{"formula": "tetragonal Rb2TlPo6", "sg": "P4/mmm, No. 123", "xc": "r²SCAN+rVV10", "density [g/cm³]": 7.08, "energy above competing phases [meV/atom]": 38, "cohesive energy [eV/atom]": 2.52, "states at Fermi level [per eV per atom]": 0.34}
{"formula": "trigonal KLaAl4Si4", "sg": "P-3m1, No. 164", "xc": "DFT-r2SCAN", "density [g/cm³]": 2.86, "energy above competing phases [meV/atom]": -3, "cohesive energy [eV/atom]": 4.06, "states at Fermi level [per eV per atom]": 0.19}